Computed values

formula	symmetry	case	method	remark	result
CaSn4Te5	No. 71	-	r²SCAN + spin-orbit coupling	The undoped crystal's own electrons and holes change the coefficient by 10 μV/K or more up to 10¹⁸ per cm³ at 600 K and up to 10¹⁹ at 900 K, and the second set's often at heavier doping and lower temperature too. Those values hang on the gap, and on giving electrons and holes the same relaxation time. r2SCAN usually makes a gap too narrow. HSE06 gives these bands a gap of 0.40 eV	intrinsic Seebeck coefficient along the c axis at room temperature 148 μV/K; intrinsic Seebeck coefficient along the c axis at 600 K 120 μV/K; intrinsic Seebeck coefficient along the c axis at 900 K 81 μV/K
NaMgHg2F8	No. 12	-	HSE06 hybrid DFT	-	calculated Eg (one spin channel) 4.65 eV
Cd5S4Se (11-20) surface	No. 166	d_slab = 7.7 Å	DFT (PBEsol)	-	E_vac − E_VBM 5.1 eV
VMoSi4	No. 12	-	r2SCAN meta-GGA	-	elastic constant C44 206 GPa; elastic constant C55 188 GPa; elastic constant C66 216 GPa; elastic constant C15 -5.8 GPa; elastic constant C25 -22.8 GPa; elastic constant C35 65.7 GPa
PbFeO(BO3)	No. 62	-	PBE+D3	D3 may have made this false	spin magnetic moment of Fe 3.44 Bohr magnetons
Ba5AuP2O	No. 36	-	r²SCAN+rVV10	-	hydrostatic bulk modulus 32.1 GPa
In2ZrF6	No. 164	-	HSE06 hybrid DFT	-	calculated lowest direct bandgap 2.56 eV; calculated band gap in the presence of spin-orbit coupling 1.46 eV
BiScTe3	No. 160	Te(i), in the growth limit that most favours this defect	r²SCAN+rVV10 with HSE06 band edges	further charges may be stable	defect formation enthalpy with the Fermi energy at midgap 2.09 eV
Tl2PbMnBr6	R-3	-	r²SCAN+U+rVV10	-	effective hole mass parallel to the ab plane 1.5 m₀; m*h,∥c 2.6 m₀
ZrCrSi4C6	Pmm2	-	PBEsol+DMFT	-	largest lasting magnetic moment of any d shell in the paramagnetic regime 0.822 Bohr magnetons; largest unscreened (instantaneous) d-shell local moment 2.053 Bohr magnetons; effective mass enhancement 1.745
o'-P2O5	Pnma	at 600 K	r²SCAN+rVV10	-	lattice thermal conductivity κL in the a direction 2.1 W/(m·K); lattice thermal conductivity κl in the b direction 7.1 W/(m·K); phonon thermal conductivity parallel to c 2.9 W/(m·K)
Sr2PtAgAl4	No. 38	-	r2SCAN meta-GGA	-	absorptive part of the interband relative permittivity at 0.5 eV 57; absorptive part of the interband relative permittivity at 0.75 eV 45; absorptive part of the interband relative permittivity at 1 eV 24; absorptive part of the interband relative permittivity at 1.25 eV 17; absorptive part of the interband relative permittivity at 1.5 eV 17; absorptive part of the interband relative permittivity at 2 eV 9.6
SrRu2S5	No. 2	-	r2SCAN meta-GGA	-	net spin moment 0.0 μB/atom
m-HfO2	-	(Ca(Hf) + Si(Hf)) complex	HSE06 hybrid DFT	the host may rearrange around Ca_Hf–Si_Hf(+1); a lower state of Ca_Hf–Si_Hf(+1) may be missing	total magnetic moment in charge state +1 1 Bohr magnetons
Zr2NbZn	P4/mmm	-	r2SCAN meta-GGA	-	N_4d(EF) of Zr in states/(eV·Zr atom) 1.10; N_4d(EF) of Nb in states/(eV·Nb atom) 1.23; N_3d(EF) of Zn in states/(eV·Zn atom) 0.020
YNiIn4	No. 63	-	r2SCAN meta-GGA	-	ρλ along the worst axis 32.8 ×10⁻¹⁶ Ω m²
La2PdNi3As4	P-4m2	neutral La vacancy, 30-atom cell, from the pure elements	r2SCAN meta-GGA	-	formation energy E_f 4.8 eV
Ca2Pd3Si2	No. 12	-	r2SCAN meta-GGA	-	elastic constant C44 49.6 GPa; elastic constant C55 30.4 GPa; elastic constant C66 31.4 GPa; elastic constant C15 -8.2 GPa; elastic constant C25 -9.0 GPa; elastic constant C35 14.9 GPa
Cr3B4	No. 71	-	vdW-DF-cx	-	spin magnetic moment of Cr 0.00 Bohr magnetons
Sr3CuGa3	No. 12	-	r2SCAN meta-GGA	-	formation enthalpy -0.4 eV/atom
LaRh5Sn2	No. 71	-	r2SCAN meta-GGA	-	formation enthalpy -0.4 eV/atom
Tb2ZrSe5	No. 62	-	r²SCAN shifted to the HSE06 gap	4f levels left out	calculated onset–gap separation (E_onset − E_gap) 0.43 eV; absorption threshold for vertical transitions at α = 10 μm⁻¹ 2.48 eV; direct optical absorption coefficient α at λ = 589 nm 1.5 per μm; ideal solar cell efficiency η (thickness L = 0.5 μm, direct absorption) 19.1 %
Sb4SeTe5	No. 10	2D sheet, 2-layer stack	HSE06+D3(BJ)	-	E_vac − E_VBM 5.0 eV
ScIr2Ga	No. 225	(110) plane strained biaxially by +1%	r2SCAN meta-GGA	without LO-TO splitting	highest phonon wavenumber at q = 0 (without LO–TO splitting) 290 cm-1